Simulation summary

crystal; symmetry; theory; spin splitting ΔE_VB [meV]; k-linear spin-splitting coefficient of the valence band [eV Å]; conduction band spin-splitting energy [meV]; spin-splitting coefficient α for conduction electrons [eV Å]
Cs2UAs2S6; C2/m; r2SCAN + spin-orbit coupling; 0.00; 0.00; 0.00; 0.00
NaSH·H2O; C2/m; r2SCAN + spin-orbit coupling; 0.00; 0.00; 0.00; 0.00